Simulation summary

Within r2SCAN, tetragonal FeHgPt₂ (#123) is found to have a total magnetic moment of 0.00 μB per formula unit.
Within r2SCAN, orthorhombic BaGe₂ (#74) is found to have a total magnetic moment of 0.00 μB per formula unit.
Within r2SCAN, LiPt3Hg2H (P4/mmm) is found to have a total magnetic moment of 0.00 μB per formula unit.
As2O3 (P6/mmm) was studied in vdW-DF3-opt2, where its total magnetic moment equals 0.00 μB per formula unit.
Within HSE06, tetragonal Ba₂₄HfO₄₀Sn₇ (#119) is found to have a total magnetic moment of 0.00 μB per formula unit.
trigonal BaO₆RhSb (#149) was studied in LDA+SOC (remark: other calculations of this phase find no net moment), where its total magnetic moment equals 1.98 μB per formula unit.
rhombohedral Cu₉S₅ (#166) was studied in r2SCAN, where its total magnetic moment equals 0.00 μB per formula unit.
orthorhombic GaLaO₂ (#62) was studied in r2SCAN, where its total magnetic moment equals 0.00 μB per formula unit.
Within r2SCAN, rhombohedral Al₂BiO₆Ti (#146) (remark: another spin order may be lower) is found to have a total magnetic moment of 1.0 μB per formula unit.
Within r2SCAN, tetragonal NaS₄Y (#125) is found to have a total magnetic moment of 0.00 μB per formula unit.
Hf(HPO3)2 (P-3m1) was studied in r2SCAN, where its total magnetic moment equals 0.00 μB per formula unit.
tetragonal MgMnPd₆ (#107) was studied in r2SCAN, where its total magnetic moment equals 5.35 μB per formula unit.